Crystal  Symmetry  Functional  Computed width of the forbidden gap in the insulating spin sub-band [eV]
AgMnO₃  P1̄  r²SCAN+U  2.58
Rb₂GaNp₃O₁₂  R3̄m  r²SCAN  1.37
Ba₂CaAuO₆  Fm3̄m  r²SCAN  2.63
Ag₃Mn₂Br₈  C2/m  r²SCAN+U+rVV10  3.21
Cs₂CrBrCl₅  Fmm2  r²SCAN+U+rVV10  3.29
K₂AlF₆  P3̄m1  r²SCAN  9.14
Li₂MgRhO₄  P2/m  r²SCAN  2.05
CaCl₃F₁₂  R3c  r²SCAN  4.70